First-principles data

When Ag1 Rh3 (space group P4/mmm) is calculated with r2SCAN, the direction-averaged ρλ is 6.357 10⁻¹⁶ Ω m², the basal-plane resistivity scaling figure of merit (ρ0λ) is 5.694 10⁻¹⁶ Ω m², the bulk resistivity × MFP, c direction is 8.287 10⁻¹⁶ Ω m², the Poisson's ratio from the Hill-averaged bulk and shear moduli is 0.297, the isotropic aggregate VP is 5.315 km/s and the aggregate shear-wave velocity VS is 2.854 km/s.
When As2 K1 Pd2 Y1 (space group P63/mmc) is calculated with r2SCAN, the enthalpy of formation is -0.9 eV atom⁻¹.
When Sb1 Ta1 Tc2 (space group Fm-3m) is calculated with r2SCAN, the mass density is 12.82 g/cm^3, the cohesive energy per atom is 6.03 eV atom⁻¹ and the DOS at the Fermi level is 0.09 per eV per atom.
We ran HSE06 on Be1 Cs1 Nb1 O4 (space group F-43m) and found that its theoretical smallest valence-to-conduction band separation at the same k-point is 5.95 eV.
We ran PBEsol on BaTiF6 (barium fluorotitanate) (space group R-3m) (on the lattice of BaGeF6) and found that its bulk elastic modulus is 68 GPa.
When Bi2 Er2 Ni1 (space group P-4m2) is calculated with LDA (remark: 4f moments left out), the magnetic moment is 0.0 μ_B/atom.
When Fe2 N1 Ni2 (space group P4/mmm) is calculated with r²SCAN with spin-orbit coupling in second variation, the r2SCAN orbital moment on the atom with the largest magnetic moment is 0.049 μB.
We ran PBEsol with the coupling to phonons on In2 Lu1 Mg1 (space group Cmcm) and found that its linear specific heat coefficient is 5.01 mJ/(mol K²).